DFT results

[MACE-MPA-0 (machine-learned potential)] half-Heusler IrMnSb: unit cell volume = 228.3 Å³, number of atoms in the cell = 12, volume per atom = 19.02 Å³
[r²SCAN] Na2ZnO2 in P21/c: cell volume V = 257.8 Å³, number of formula units Z = 4, volume per atom = 12.89 Å³
[HSE06] AgAl in P4/nmm: unit-cell volume (Z = 2) = 67.09 Å³, volume per atom = 16.77 Å³
[PBEsol] rocksalt ScS: cell volume V (8 atoms) = 136.3 Å³, volume per atom = 17.04 Å³
[r²SCAN] TlBiS2 in R-3m: unit cell volume (hexagonal axes, Z = 3) = 326.9 Å³
[r²SCAN] PaPtGa in P-62m: cell volume V (Z = 3) = 178.2 Å³
[PBEsol] KLaTiO4 in P4/nmm: unit cell volume (14 atoms) = 195.3 Å³
[r²SCAN] Sr2TiPbO6 in P4/mmm: cell volume V (10 atoms) = 135.3 Å³, volume per atom = 13.53 Å³
[r²SCAN+U] Cu2MnTiO6 in P-1: unit cell volume (Z = 2) = 201.6 Å³
[MACE-MPA-0 (machine-learned potential)] AlTa2W5 in Pm: unit cell volume (8 atoms) = 130.6 Å³
[GFN1-xTB (tight binding)] skippenite (Bi2Se2Te) in R-3m: cell volume V (hexagonal axes, 15 atoms) = 410.1 Å³
[rev-vdW-DF2] fluorite MgF2 in Fm-3m: unit cell volume (Z = 4) = 122.6 Å³
[HSEsol] CdPdAu6 in I4/mmm: unit cell volume = 269.4 Å³, number of atoms in the cell = 16
[PBEsol] YScAl2O6 in P-3m1: unit cell volume (Z = 1) = 110.0 Å³
[PBEsol] GaSb-I: cell volume V (Z = 4) = 228.2 Å³
[EAM (force field)] FeCoPt2Ni4 in C222: cell volume V (16 atoms) = 185.5 Å³, volume per atom = 11.59 Å³